Task: estimate the r²SCAN+U+rVV10 result for orthorhombic C₃H₇CoNO₇ [P2₁2₁2₁].
Answer: bulk/shear modulus ratio 1.39, longitudinal acoustic velocity 4.57 km s⁻¹, transverse elastic wave velocity vt 2.77 km s⁻¹, mean acoustic wave velocity 3.06 km s⁻¹, θ_Debye 424 K and minimum lattice thermal conductivity 1.2 W/m-K

Q: What does HSE06 give for vacancy-ordered double perovskite PdK₂Cl₆ [Fm-3m]?
A: The computed electronic band gap is 2.25 eV.

Q: What does r2SCAN give for trigonal Ga₂BP₃ [P3m1] (-2.4% uniaxial strain along [0001])?
A: The unit-cell parameter a is 3.665 Å, the cell parameter along the c axis is 8.814 Å, the mass per unit volume is 3.938 g cm⁻³, the average nearest-neighbor distance is 2.151 Å, the smallest first-neighbour distance of phosphorus is 1.937 Å and the longest P bond length in the first coordination shell is 2.310 Å.

Task: estimate the r2SCAN result for trigonal AlGaCu₂O₄ [P-3m1] (+1.6% biaxial strain in the (0001) plane, other dimensions held).
Answer: average nearest-neighbor distance 1.894 Å, smallest first-neighbour distance of gallium 1.990 Å and longest Ga bond length in the first coordination shell 1.990 Å